First-principles data

Cr<sub>2</sub>NpGe<sub>2</sub> in Immm was studied in r2SCAN meta-GGA, where its d<sub>NN</sub>(Cr–Ge) equals 2.54 Å, its closest Ge–Ge contact distance equals 2.54 Å and its d<sub>NN</sub>(Np–Ge) equals 3.13 Å. Within r2SCAN with HSE06 band edges, a N-on-Se substitution in Al<sub>4</sub>C<sub>2</sub>SeS in I-4 (defect formation energy minimized over growth conditions) (remark: further charges may be stable) is found to have a midgap formation energy of 2.56 eV. Y2ScCBi in P4/mmm was studied in r2SCAN meta-GGA, where its formation enthalpy equals -0.70 eV atom⁻¹. Within PET-OMat-S (machine-learned potential), CuMoNb<sub>2</sub> in P4/mmm is found to have a volume per atom of 16.2 Å^3/atom. Within r2SCAN+rVV10, amorphous Si50B45Ti5 oxide (remark: a learned potential made the glass; the cells have voids) is found to have an average Born effective charge of B of 2.26 e, an average Born effective charge of O of -1.61 e, an average Born effective charge of Si of 3.31 e and an average Born effective charge of Ti of 3.76 e. Within r2SCAN+rVV10, CrBi<sub>2</sub>S<sub>4</sub> in C2/m (remark: the magnetic order is undecided) is found to have a maximum atomic magnetic moment μ<sub>max</sub> of 3.34 Bohr magnetons, a μ<sub>0M</sub> of 0.29 T, a magnitude of the spin polarisation of the Fermi-level density of states of 100 % and a FM stabilisation energy against the most favourable competing order of 5 meV per magnetic atom. Within a learned potential, glassy Sb<sub>20</sub>Te<sub>26.4</sub>Se<sub>53.6</sub> is found to have a volumetric mass density of 5.220 g/cc and a number density of atoms of 31.321 atoms/nm³. Within HSE06 hybrid DFT, MoNb<sub>2</sub>O<sub>8</sub> in C2/m is found to have a calculated lowest direct bandgap of 1.630 eV. Within r2SCAN+U, MgNiGeO4 in Imma is found to have a bulk modulus B of 177 GPa. Within r2SCAN meta-GGA, CrPa<sub>2</sub>Si<sub>2</sub> in Immm is found to have a net magnetization of 0.00 μ_B/atom. Zr6AsCl15 in Im-3m was studied in r2SCAN meta-GGA, where its formation enthalpy equals -2.01 eV atom⁻¹. C<sub>20</sub>H<sub>20</sub>Cl<sub>2</sub>N<sub>4</sub>PtS<sub>4</sub> in P-1 was studied in r2SCAN+rVV10, where its principal component of the electric field gradient at the chlorine site equals -2.44 ×10²¹ V/m², its EFG asymmetry parameter η at the Cl site equals 0.34, its magnitude of the Cl quadrupole coupling constant equals 4.82 MHz and its maximum chlorine nuclear quadrupole resonance (NQR) frequency equals 2.45 MHz. Ta<sub>3</sub>ScC<sub>4</sub> in Pm-3m was studied in r2SCAN meta-GGA, where its modulus of rigidity equals 226 GPa and its E equals 542 GPa. A 2D sheet of ordered GeS<sub>0.5</sub>Se<sub>0.5</sub> in P2<sub>1</sub>/c (1L) was studied in DFT-LDA (remark: doubtful: it includes the strain energy of another functional's geometry), where its formation enthalpy equals -0.17 eV atom⁻¹. SnPd<sub>2</sub> in Pnma was studied in r2SCAN meta-GGA, where its phonon free energy at 50 K equals 21 meV per atom, its phonon free energy at 100 K equals 15 meV per atom, its phonon free energy at 200 K equals -11 meV per atom, its phonon free energy at 298 K equals -48 meV per atom, its phonon free energy at 600 K equals -207 meV per atom and its phonon free energy at 1000 K equals -478 meV per atom. Ni<sub>3</sub>Mg in R-3m was studied in r2SCAN meta-GGA, where its 11 component of the elastic stiffness tensor in Voigt notation equals 245 GPa, its 12 component of the elastic stiffness tensor in Voigt notation equals 99.8 GPa, its 13 component of the elastic stiffness tensor in Voigt notation equals 87.7 GPa, its 33 component of the elastic stiffness tensor in Voigt notation equals 274 GPa, its 44 component of the elastic stiffness tensor in Voigt notation equals 58.2 GPa and its 14 component of the elastic stiffness tensor in Voigt notation equals 10.7 GPa. Within r2SCAN+rVV10, K4BaBr6 in Cmcm is found to have an energy above hull (E<sub>hull</sub>) of 30 meV per atom, a cohesive energy E<sub>c</sub> of 3.45 eV atom⁻¹ and a ρ<sub>calc</sub> of 3.28 g/cc. C<sub>28</sub>H<sub>32</sub>O<sub>4</sub>S<sub>2</sub> in P-1 was studied in r2SCAN+rVV10, where its pressure coefficient of the band gap dE_g/dP equals -73.9 meV/GPa, its calculated hydrostatic deformation potential of the gap (dE_g/dlnV) equals 0.77 eV, its calculated slope of the minimum direct gap vs. ln(V/V<sub>0</sub>) equals 0.57 eV and its bulk modulus of elasticity equals 10.5 GPa. Er<sub>2</sub>SrO<sub>4</sub>(001) surface in Pnma (O-terminated, with O and Sr beneath) was studied in r2SCAN meta-GGA, where its surface energy γ equals 1.12 J/m2. TaNbWAl in P4/mmm (4 + 4 superlattice) was studied in DFT (PBEsol), where its volume per atom equals 16.6 Å^3/atom. Within r2SCAN+rVV10, GaInCs<sub>2</sub>Te<sub>4</sub> in C2/c is found to have a volume per atom of 40.9 Å^3/atom. Within r2SCAN+rVV10, Zr<sub>2</sub>N<sub>2</sub>Te(001) surface in I4/mmm (remark: may be polar) is found to have a surface energy γ of 1.62 J/m2. Within DD-RSH-CAM, a Li-on-Zn substitution in alpha-zinc metaphosphate in C2/c (remark: further charges may be stable) is found to have a trap level E<sub>t</sub> − E<sub>v</sub> (-1/0) of 2.82 eV and a trap depth E<sub>c</sub> − E<sub>t</sub> (-1/0) of 6.95 eV. Within DFT (PBEsol), Nb<sub>3</sub>B<sub>2</sub> in P4/mbm is found to have a basal-plane resistivity due to electron-phonon scattering at room temperature of 10.46 μΩ·cm, a c-axis resistivity due to electron-phonon scattering at room temperature of 6.296 μΩ·cm, an electron-phonon mass enhancement parameter λ of 0.204 and an electronic MFP λ<sub>e</sub> (T = 300 K) of 17.56 nm. In experiments on Nb3B2 (P4/mbm), the resistivity is 45 μΩ cm (300 K).